Computed values

compound, symmetry, theory, result
PaVI6, P-31m, r2SCAN+U+rVV10, "band centre from the valence band top (filled shells, I 5p) -2.92 eV"
RbTl2Sn2I7, Imm2, r2SCAN+rVV10, "band centre from the valence band top (filled shells, Sn 5s) -5.97 eV; electrons per atom (filled shells, Sn 5p) 1.8; electrons per atom (filled shells, I 5p) 5.3; band centre from the valence band top (filled shells, I 5p) -2.26 eV"
Cu₂HfSeS₂, C2/m, r2SCAN, "band centre from the valence band top (filled shells, S 3p) -3.78 eV"
HgIn₄P₄S, R3m, r2SCAN+rVV10, "band centre from the valence band top (filled shells, P 3p) -2.58 eV; electrons per atom (filled shells, S 3p) 4.9; band centre from the valence band top (filled shells, S 3p) -2.76 eV"
KCdScCl6, P-31c, r2SCAN+rVV10, "band centre from the valence band top (filled shells, Cl 3p) -1.22 eV"
Tl₆MnI₈, P3̄1m, r2SCAN+U+rVV10, "band centre from the valence band top (filled shells, I 5p) -1.40 eV"
Ag5BiSe4, Immm, r2SCAN, "band centre from the valence band top (filled shells, Se 4p) -3.25 eV"
Ba2Ce3Se8, C2/m, r2SCAN+rVV10, "band centre from the valence band top (filled shells, Se 4p) -1.22 eV"